r²SCAN gives HfCo4Ge2 (P42/mnm) a V/N of 13.3 Å3/atom. r²SCAN predicts that NbZrP (Pnma) has a Zr 4d projected DOS at the Fermi level (states/eV per Zr atom) of 0.58, a Nb 4d projected DOS at the Fermi level (states/eV per Nb atom) of 0.57 and a P 3p projected DOS at the Fermi level (states/eV per P atom) of 0.086. r²SCAN+rVV10 predicts that Y₆Sb₂TeSe₃ (C2/m) has a wavelength at the reflectance minimum of 620 nm and a reflectance at the dip minimum of 23 %. r²SCAN gives NaPaN2 (R-3m) an electron effective mass of 3.70 m_e. SevenNet-l3i5 (machine-learned potential) gives Ta5Sb (Cmmm) (remark: doubtful: it relaxed to a cell whose proportions differ from the given one's by over 8%) a Hill shear modulus of 21.37 GPa, a VRH-averaged elastic modulus E of 61.79 GPa, a Voigt-Reuss-Hill Poisson ratio ν_VRH of 0.446, a vL (polycrystal) of 3.800 km s⁻¹, an aggregate shear-wave velocity VS of 1.186 km s⁻¹ and a Debye temperature from elastic constants of 151.5 K. r²SCAN gives Ga₃La₂Sc (P4/mmm) a lowest zone-center optical phonon frequency (negative if imaginary) of 67.80 cm^-1. r²SCANh gives NbTiSbO₆ (P1̄) a net spin moment of 0.00 Bohr magnetons per atom. r²SCAN predicts that CuRuNiGe (F4̄3m) has a modulus of rigidity (G) of 69.4 GPa, a modulus of elasticity of 188 GPa, a Poisson coefficient of 0.36, a density of 10 g/cm^3, a K of 219 GPa and a universal anisotropic index of 1.1.